DFT results

formula	space group	functional	computed bandgap E_g for a single spin orientation [eV]
Ti₅NbO₁₂	No. 12	HSE06 hybrid DFT	3.61
MnV₂(PO₄)₃	No. 15	HSE06 hybrid DFT	4.34